DFT results

When orthorhombic PdTl₂Pb (space group Cmce) is calculated with r2SCAN, the formation energy is -0.12 eV/atom.

We ran r2SCAN+rVV10 on tetragonal Bi₃O₂S₃ (space group I4/mmm) and found that its density is 7.63 g/cm³, its energy above competing phases is 31 meV/atom and its cohesive energy is 3.66 eV/atom.

We ran HSE06+D3 on triclinic MoTeBr (space group P-1) and found that its calculated least direct gap is 1.16 eV, its density is 7.27 g/cm³ and its energy above competing phases is 109 meV/atom.

We ran PBE on cubic Na₃NbSe₄ (space group I-43m) and found that its magnetic moment is 0.00 μB/atom.

When ZnTe (space group F-43m) (at 4 GPa) is calculated with HSE06@PBE, the calculated band gap is 2.58 eV. Experimentally, ZnTe (F-43m) at ambient pressure has a band gap of 2.26 eV (bulk).

We ran r2SCAN, of the electrons alone, at long wavelengths on ScBiPo3 (space group C2/m) and found that its birefringence is 1.015 and its refractive index is 4.413.

When trigonal NiRuAl (space group P3m1) (constrained to the NiCuAl lattice) is calculated with PBEsol (remark: doubtful: the k-mesh, or the interpolation on it, may be too coarse), the resistivity from phonons at 300 K (in the basal plane) is 31.69 μΩ cm, the resistivity from phonons at 300 K (along c) is 30.58 μΩ cm, the electron-phonon coupling constant λ is 0.397 and the electrons' mean free path at 300 K is 4.855 nm.

We ran r2SCAN on monoclinic Li₂W₄O₁₃ (space group C2) and found that its largest coupling of a longitudinal thickness vibration is 12.4 %, its largest longitudinal piezoelectric strain coefficient is 30.4 pC/N, its largest longitudinal piezoelectric stress coefficient is 4.24 C/m², its largest transverse coefficient e31,f of a clamped film is 2.36 C/m², its largest longitudinal piezoelectric voltage coefficient is 37.1 mV m/N and its largest harvesting figure e31,f²/ε is 7.2 GPa.

We ran WC on tetragonal GaAlP₂ (space group P-4m2) (biaxial ε∥ = -1%, (001) plane) and found that its volume is 20.4 Å³/atom.

When β-cristobalite SiO2 (space group I-42d) (+1% biaxial strain in the (001) plane) is calculated with HSE06@PBE, the calculated band gap is 7.57 eV. Experiment gives unstrained SiO2 (phase not stated) a band gap of 9.0 eV (300 K).

We ran WC on AlB2-type YB₂ (space group P6/mmm) (biaxial ε∥ = -1.2%, (0001) plane) and found that its density of states within about 0.2 eV of the Fermi level is 0.331 states/eV per atom, its mean Fermi velocity is 6.098 10⁵ m/s, its energy relative to the unstrained cell is 4.422 meV/atom and its mean in-plane stress, positive in tension is -4.900 GPa.

We ran r2SCAN+U on RbCr2F7 (space group P4/mmm) and found that its volume is 14.9 Å³/atom.

When orthorhombic AgAlI₄ (space group Cmcm) is calculated with r2SCAN+rVV10 (remark: without LO-TO splitting), the highest zone-center phonon is 353 cm-1.

When cubic MnFeCo₂ (space group Fm-3m) is calculated with r2SCAN, the density is 8.26 g/cm³, the cohesive energy is 4.54 eV/atom and the states at Fermi level is 0.39 per eV per atom.

When the TaC-gated stack (high-k: 2.5 nm HfO₂, IL: 0.5 nm SiO₂) incorporating 3 N (O plane) and 2 Hf (contact plane) is calculated with PBEsol interface line-up with HSE06 oxide band edges, the effective work function is 4.13 eV.

When tetragonal Cs₃FeCl₄F₂ (space group P4/mmm) is calculated with r2SCAN+U+rVV10, the largest atomic moment is 4.04 μB and the magnetisation is 0.00 T.